First-principles data

wurtzite ZnO [No. 186], Ga incorporated on the Zn sublattice paired with Sn incorporated on the Zn sublattice / HSE06 / association energy for Ga$_{Zn}^{+1}$ + Sn$_{Zn}^{+2}$ -> (Ga$_{Zn}$–Sn$_{Zn}$)$^{+3}$ (> 0 is attractive): -0.81 eV / association energy for Ga$_{Zn}^{+1}$ + Sn$_{Zn}^{+1}$ + e⁻ -> (Ga$_{Zn}$–Sn$_{Zn}$)$^{+1}$ (> 0 is attractive): 0.00 eV
hexagonal MnDyO$_3$ [No. 185] / r²SCAN+U / M$_{tot}$ (excl. 4f): 1.33 μB per formula unit / non-4f contribution to the magnetisation: 0.25 T
RbAlF4 [I4/mcm] / r²SCAN shifted to the HSE06 gap / direct-transition absorption onset at α = 1 × 10⁴ cm⁻¹: 9.64 eV / calculated offset of the absorption onset above the band gap: 0.24 eV / direct-transition absorption onset at α = 10 × 10⁴ cm⁻¹: 10.68 eV / coefficient of direct absorption for 589 nm light: 0.00 per μm / limiting efficiency of a 0.5-micrometre-thick solar cell based on the direct absorption spectrum: 0.0 %
PuBr2Cl4 [C2/m] / r²SCAN+rVV10 / effective density of states in the valence band at 300 K: 2.5e+20 cm⁻³ / energy separation to the next valence band of the same spin: 0.27 eV / absolute energy difference between the majority- and minority-spin VBMs: 0.03 eV
orthorhombic PtSi [Pnma] / r2SCAN / shear modulus μ: 77 GPa / Young's modulus of elasticity: 202 GPa
low quartz (SiO$_2$), C incorporated on the Si sublattice paired with Sn incorporated on the Si sublattice / r2SCAN (remark: the host may rearrange around C_Si–Sn_Si(-1)) / acceptor level (0/-1) above E$_v$: 4.82 eV
Zn2GaTaN4 [Pmn21], at 600 K / r2SCAN / κ$_{ph}$ ∥ a: 18 W m⁻¹ K⁻¹ / LTC along the b-axis: 16 W m⁻¹ K⁻¹ / lattice thermal conductivity along the c axis: 19 W m⁻¹ K⁻¹
TiFeGe [P-62m], double counting: fixed, bands: r2scan, kelvin: 600 / r²SCAN+DMFT at 600 K with a fixed double counting / magnetic-ion share of the DMFT DOS at the gap edge where that share is smaller (0 if gapless or if a wide band sets the gap): 0.00 %
monoclinic Th$_6$AsSe$_2$S$_3$ [No. 12] / r2SCAN / Th 6d electron count per atom (filled states): 2.7 / Th 5f electron count per atom (filled states): 0.6 / occupied Th 5f band centre relative to E$_F$: -1.95 eV / As 4s electron count per atom (filled states): 1.4 / occupied As 4s band centre relative to E$_F$: -11.25 eV / As 4p electron count per atom (filled states): 3.6
MgBe2Te3 [Cc] / r2SCAN / cell volume per atom: 26 A^3/atom
alpha-As$_2$Te$_3$(001) surface [No. 12], As termination above Te, from the bulk band edges / r²SCAN+rVV10 / surface ionization potential (IP): 4.8 eV
hexagonal Sn$_3$Rh$_9$Zr$_3$Si$_2$ [No. 189], Sn-119 Moessbauer spectrometry / r2SCAN / Sn Mössbauer isomer shift with respect to CaSnO$_3$ or SnO$_2$: 1.43 mm/s / nuclear quadrupole splitting of Sn: 0.29 mm/s / V$_{zz}$(Sn): -3.12 ×10²¹ V/m² / asymmetry parameter η of the Sn EFG tensor: 0.82
HfZr2Pt [P4/mmm] / r2SCAN / Bader volume averaged over Hf sites: 22.1 Å^3 / Bader volume averaged over Zr sites: 16.9 Å^3 / Bader volume averaged over Pt sites: 24.9 Å^3
a-SiO$_2$/mostly crystalline HfO$_2$ interface with a 75/25 Y/Sr mixed-oxide layer / r²SCAN with HSE06's opening (remark: a learned potential made the glass) / calculated slab E$_g$: 4.872 eV
orthorhombic ordered Sc$_{0.5}$Ga$_{0.5}$N [No. 38] / r2SCAN / lowest q = 0 optical phonon frequency ν$_{opt}$ (minus sign if imaginary): -47.90 cm-1
Ba2Rh5Sb4 [Fmmm] / r2SCAN / C$_{abs}$/V of a small sphere in water (400–700 nm): 20 μm²/μm³ / C$_{abs}$/V of a small sphere in water (700–1350 nm): 7.4 μm²/μm³
monoclinic AuBa$_5$O [No. 15] / r2SCAN / calculated E$_g$ (with SOC): 0.00 eV
monoclinic VTl$_2$RbF$_6$ [No. 14] / r²SCAN+U / Curie temperature T$_C$: 0.46 K / T$_{MFA}$: 0.58 K / Θ$_{CW}$: 0.58 K / spin-wave bandwidth: 0.24 meV / magnon stiffness constant D: 1.0 meV Å² / exchange constant A: 0.00 pJ/m
beta-NaFeO2-type SnMgN$_2$, Al incorporated on the Sn sublattice, in equilibrium with the competing phases the host would decompose into / r²SCAN with HSE06 band edges (remark: further charges may be stable) / energy of defect formation with the Fermi level at the gap centre: 1.47 eV
WMo2S2Se4 [Cm] / GFN1-xTB (tight binding) (remark: without LO-TO splitting) / highest phonon wavenumber at q = 0 (without LO–TO splitting): 379 cm-1
tetragonal Ga$_8$RhZr$_2$ [No. 123] / r2SCAN / L* (CIELAB colour): 79 / CIE 1976 a* coordinate: 0.00 / b*: 2 / C*$_{ab}$: 2
orthorhombic CuRhSr [No. 74] / r2SCAN / L* (CIELAB colour): 80 / CIE 1976 a* coordinate: -3 / b*: 5 / C*$_{ab}$: 5
orthorhombic SnPtSe [No. 29], O incorporated on the Se sublattice, in the growth limit that most favours this defect / r²SCAN with HSE06 band edges / defect formation energy of the 0 charge state for E$_F$ at the valence band edge: 2.03 eV
tetragonal BeLi$_2$Te$_2$ [No. 122] / r2SCAN / crystallographic density D$_x$: 4.26 g/cm^3 / energy relative to competing phases: 77 meV atom⁻¹ / cohesion energy: 3.13 eV per atom
Rb$_2$O(110) grown on trigonal SiO$_2$(01$\bar{1}$1), lattice match 4 / r²SCAN+rVV10 with HSE06 band edges / VBO (Rb$_2$O − SiO$_2$): 2.64 eV / CBO (Rb$_2$O − SiO$_2$): -2.47 eV
orthorhombic Mn$_5$ON$_4$ [No. 71], neutral O vacancy defect, in the oxygen-rich limit / r2SCAN / formation energy before relaxation: 3.58 eV / change in total magnetization: 0.3 μB
rock salt BaO [No. 225] / r²SCAN+rVV10 / rate of change of the band gap with pressure: -44.2 meV/GPa / calculated dE_g/d ln V: 3.50 eV / calculated direct band gap deformation potential ∂E$_g$,dir/∂ln V: 3.50 eV / bulk modulus of elasticity: 79.2 GPa; vs expt.: bulk modulus 74.06 GPa (298 K, isothermal)
monoclinic C$_2$H$_{12}$F$_6$N$_6$Ti [No. 12], -1.2% biaxial strain parallel to (001) / G0W0+BSE / E$_b$ (lowest direct exciton): 1.467 eV / n$_{BSE}$(589 nm): 1.480
tetragonal Zr$_2$InN$_2$ [No. 129] / r2SCAN / magnetization M: 0.0 Bohr magnetons per atom
tetragonal InPd$_2$Mg$_2$Sc$_5$ [No. 127] / r2SCAN / Sc 3d electron count per atom (filled states): 1.9 / occupied Sc 3d band centre relative to E$_F$: -1.60 eV / Pd 4d electron count per atom (filled states): 9.2 / occupied Pd 4d band centre relative to E$_F$: -4.03 eV / In 5s electron count per atom (filled states): 1.3 / occupied In 5s band centre relative to E$_F$: -5.84 eV
HfSnTe3 [Pnma] / r2SCAN / calculated smallest direct gap: 0.59 eV
trigonal ZnSbAs [No. 156] / r2SCAN / average DOS within approximately ±0.2 eV of the Fermi level: 0.365 states/eV per atom / Fermi velocity averaged over the Fermi surface: 9.327 10⁵ m/s